First-principles data

ZrSiC₂ (P6₃mc) / PBE / unit-cell volume 108.3 Å³ / number of formula units Z 2
CaLaAlO4 (Cmcm) / r²SCAN / unit-cell volume (Z = 4) 338.0 Å³
CsMnFeS₃ (C222₁) / r2SCAN+rVV10 / unit-cell volume 575.3 Å³ / number of atoms in the cell 24
KBaBiHfO₆ (F4̄3m) / r²SCAN / unit-cell volume 578.8 Å³ / number of atoms in the cell 40
Li₃AgPb₄Te₄F₄ (I4̄2m) / r²SCAN / unit-cell volume 709.9 Å³ / number of formula units Z 2
Ac₂Pd₆Si (P3̄m1) / r²SCAN / unit-cell volume (Z = 1) 177.6 Å³
SrCa₂F₆ (I4/mmm) / PET-MAD-S 1.6 (machine-learned potential) / unit-cell volume (Z = 2) 259.0 Å³
AgPN2 (I-42d) / r²SCAN / unit-cell volume 176.5 Å³ / number of formula units Z 4
Zr₃PbO (Cmcm) / r²SCAN / unit-cell volume 373.8 Å³ / number of atoms in the cell 20 / volume per atom 18.69 Å³
PbSnO2 (Pmma) / r2SCAN+rVV10 / unit-cell volume (8 atoms) 149.9 Å³ / volume per atom 18.74 Å³
Sr2MgAu3In4 (P-4m2) / r²SCAN / unit-cell volume (10 atoms) 251.8 Å³ / volume per atom 25.18 Å³
CsCuCdSe₂ (Cmme) / vdW-DF2 / unit-cell volume 670.0 Å³ / number of formula units Z 4
Ti₅MoSi₂ (P4̄m2) / PET-MAD-S 1.6 (machine-learned potential) / unit-cell volume 120.6 Å³ / number of atoms in the cell 8 / volume per atom 15.07 Å³
Ba₃CaAu (Pm3̄m) / r²SCAN / unit-cell volume 269.3 Å³ / number of formula units Z 1
W₆Ge (C2/m) / r²SCAN / unit-cell volume 218.8 Å³ / number of formula units Z 2
BaSr (Pm-3m) / revPBE / unit-cell volume 111.9 Å³ / number of formula units Z 1
CoNi₂Cu (R3m) / EAM (force field) / unit-cell volume (hexagonal axes, Z = 3) 134.0 Å³ / volume per atom 11.17 Å³
beta-magnesium silver antimonide / HSE06 / unit-cell volume 133.6 Å³ / number of formula units Z 2
SnPbSi₆ (R3m) / GFN1-xTB (tight binding) / unit-cell volume (hexagonal axes) 591.5 Å³ / number of formula units Z 3 / volume per atom 24.65 Å³
Cu₂Nb₃S₆Te (Amm2) / LDA / unit-cell volume (Z = 2) 427.8 Å³
SnZn3Se2Te2 (Amm2) / vdW-DF3-opt1 / unit-cell volume (16 atoms) 432.0 Å³ / volume per atom 27.00 Å³
orthorhombic Cu2GeSe3 (Imm2) / PBE / unit-cell volume (Z = 2) 268.3 Å³ / volume per atom 22.36 Å³
V₂PdAuS₄ (P3̄1m) / PET-MAD-S 1.6 (machine-learned potential) / unit-cell volume 394.2 Å³ / number of atoms in the cell 24
Mg₆HgGa₂ (P6̄2m) / r²SCAN / unit-cell volume (Z = 1) 181.3 Å³
K₂Pd₃Se₄ (Fddd) / r2SCAN+rVV10 / unit-cell volume (Z = 8) 1787 Å³ / volume per atom 24.82 Å³
Bi₂Sb₂Te₃S₃ (Pm) / HSE06+D3 / unit-cell volume (10 atoms) 299.8 Å³
Li4CaN2 (I41/amd) / r²SCAN / unit-cell volume 357.0 Å³ / number of formula units Z 4
RbAsH₂ (Imm2) / LDA / unit-cell volume (Z = 2) 171.6 Å³
Ag₄Al₃GaTe₈ (P1) / PBEsol / unit-cell volume 462.5 Å³ / number of formula units Z 1 / volume per atom 28.91 Å³
Al₂TeSe₄ (I4/m) / sX-LDA / unit-cell volume 344.9 Å³ / number of atoms in the cell 14
NbV2S6 (Cm) / rVV10 / unit-cell volume 336.1 Å³ / number of formula units Z 2 / volume per atom 18.67 Å³
La₁₀Ag₈ZnCu (I4/mmm) / MACE-MPA-0 (machine-learned potential) / unit-cell volume (40 atoms) 1105 Å³ / volume per atom 27.63 Å³